{"formula": "intermetallic ScNi2In2", "sg": "P4/nmm", "xc": "r2SCAN meta-GGA", "unscreened Drude plasma frequency ħω_p [eV]": 3.92, "unscreened plasma energy (minimum over polarisation directions) [eV]": 2.12, "lowest-energy plasmon [eV]": 12.65, "plasmonic quality factor −ε_1/ε_2 at 633 nm": 0.12, "fraction of incident sunlight absorbed by an opaque specimen [%]": 39, "luminous transmittance of a 10 nm thick film [%]": 26}
{"formula": "TlYSeS", "sg": "P63mc", "xc": "r2SCAN+rVV10", "convex hull distance ΔE_hull [meV per atom]": 5, "cohesive energy of the solid [eV/atom]": 4.79, "theoretical density [g/cm3]": 6.19, "formation energy with SOC [eV/atom]": -1.629}
{"formula": "CsBa2ReO6", "sg": "R-3", "xc": "r2SCAN shifted to the HSE06 gap", "photon energy at which the direct absorption coefficient reaches 1 μm⁻¹ [eV]": 3.70, "theoretical absorption threshold measured from the band-gap energy [eV]": 0.27, "photon energy at which the direct absorption coefficient reaches 10 μm⁻¹ [eV]": 4.11, "direct-transition absorption coefficient α(589 nm) [per μm]": 0.00, "ideal solar cell efficiency for a 0.5 μm thick absorber with direct absorption only [%]": 0.5}
{"formula": "ZnNiScO4 (zinc nickel scandium oxide)", "sg": "C2/c", "xc": "HSE06 hybrid DFT", "high-frequency dielectric constant": 4.92, "n": 2.22, "optical anisotropy Δn": 0.203, "sub-bandgap reflectance": 0.143, "α_e [Å³ per formula unit]": 10.3}
{"formula": "intermetallic YCuAl", "sg": "C2/m", "xc": "r2SCAN+rVV10", "E_form [eV/atom]": -0.45}
{"formula": "Cu6MgO8 (copper magnesium oxide)", "sg": "Fm-3m", "xc": "r2SCAN meta-GGA", "E_form [eV/atom]": -1.00}
{"formula": "Cr2Si (chromium silicide)", "sg": "P42/mmc", "xc": "r2SCAN+rVV10", "theoretical density [g/cm3]": 6.30, "cohesive energy of the solid [eV/atom]": 4.24, "D(E_F) [per eV per atom]": 0.584}
{"formula": "chalcopyrite MgSiAs2", "xc": "r2SCAN + spin-orbit coupling", "intrinsic a-axis conductivity per unit relaxation time (σ_a/τ) at T = 900 K [×10¹⁸ per Ω m s]": 0.00046, "c-axis electrical conductivity per relaxation time σ/τ of the undoped material at 900 K [×10¹⁸ per Ω m s]": 0.00046}
{"formula": "K2TiBr4Cl2", "sg": "C2/m", "xc": "r2SCAN+rVV10 shifted to the HSE06 gap", "theoretical absorption threshold measured from the band-gap energy [eV]": 0.24, "photon energy at which the direct absorption coefficient reaches 10 μm⁻¹ [eV]": 3.02, "direct-transition absorption coefficient α(589 nm) [per μm]": 0.00, "ideal solar cell efficiency for a 0.5 μm thick absorber with direct absorption only [%]": 6.4}
{"formula": "intermetallic Ta2NbFe8Ga", "sg": "P3m1", "xc": "r2SCAN + spin-orbit coupling", "spin magnetization μ₀M [T]": 1.17}
{"formula": "intermetallic Sr2CaAg2(201)", "sg": "P4/mbm", "case": "outermost layer Ag, subsurface Sr", "xc": "r2SCAN meta-GGA", "change in distance of the outermost Ag atoms from the slab midplane on relaxation [Å]": -0.28}
{"formula": "Ti2VO2(PO4)2", "sg": "P21/c", "xc": "r2SCAN+U shifted to the HSE06 gap", "theoretical absorption threshold measured from the band-gap energy [eV]": 0.07, "photon energy at which the direct absorption coefficient reaches 10 μm⁻¹ [eV]": 2.03, "direct-transition absorption coefficient α(589 nm) [per μm]": 12, "ideal solar cell efficiency for a 0.5 μm thick absorber with direct absorption only [%]": 24.1}
{"formula": "CoRh2Te6", "sg": "C2/m", "xc": "r2SCAN+rVV10", "bulk resistivity times mean free path along the axis where the product is largest [×10⁻¹⁶ Ω m²]": 24.5}
{"formula": "Nb5Sb4 (niobium antimonide)", "sg": "I4/m", "case": "(110) surface", "xc": "r2SCAN meta-GGA", "r2SCAN-calculated energy of nondissociative adsorption of H2O [eV]": -0.72}
{"formula": "intermetallic TiMnPtGa", "sg": "F-43m", "xc": "r2SCAN meta-GGA", "density of states at the Fermi level [per eV per atom]": 0.69}
{"formula": "In2AsP", "sg": "I-42d", "case": "indium 3d5/2 core state", "xc": "HSE06 hybrid DFT", "E_B referred to the valence-band maximum (VBM) [eV]": 441.19}